First-principles data

formula, space group, system, functional, remark, conduction-band effective mass [m_0]
RbKCd2As2, P4mm, -, mTASK, doubtful, 0.24
C2H6N4Se2, P21/c, at 1.5 GPa, BEEF-vdW, -, 3.21
In2Mo2O7(SeO3)2·H2O, C2/c, -, r²SCAN, -, 4.40
C10H18N8S2, C2/c, -, r²SCAN+rVV10, -, 2.70
CaSnTi2O6, P4mm, -, r²SCAN+rVV10, doubtful, 0.90
RbBa2TaO5, Immm, -, r²SCAN+D3(BJ)-ATM, doubtful, 1.30
Cd6GeO8, Fm-3m, -, r²SCAN, -, 0.20
Na3LiCe2O6, C2/m, -, r²SCAN, -, 22.00
YCrNpO6, P-31c, -, r²SCAN, -, 7.10
PbC10N2H8Br2, C2/m, -, r²SCAN+rVV10, -, 3.50
Cd2Hg2Se3S, C2, -, r²SCAN, doubtful: the gap is so narrow that the bands may be inverted, 0.03
K2USbO6, Fm-3m, -, r²SCAN+U, -, 1.90
GaSiO3, P-31m, +0.75% shear strain between [1-100] and [0001], r²SCAN, -, 0.41
C20H10F8O4, P-1, -, r²SCAN+rVV10, -, 4.40
CaPtO3, Cmcm, -, r²SCAN, -, 1.08
Sr3Al2N4, Pnna, -, r²SCAN, -, 0.39